Calculated properties

- Fe4Al3B2 (space group P4/mmm): r2SCAN meta-GGA net spin moment 0.00 Bohr magnetons per atom
- ZrTiSnO6 (space group P4_2nm): r2SCAN meta-GGA stiffness coefficient c11 271 GPa, stiffness coefficient c12 184 GPa, stiffness coefficient c13 156 GPa, stiffness coefficient c33 450 GPa, stiffness coefficient c44 102 GPa, stiffness coefficient c66 211 GPa
- RhAgZn4 (space group C2/m): r2SCAN meta-GGA maximum ρλ over the transport axes 12.7 ×10⁻¹⁶ Ω m²
- CsLiZnS2 (space group I-4m2): r2SCAN meta-GGA effective mass of electrons 0.30 mₑ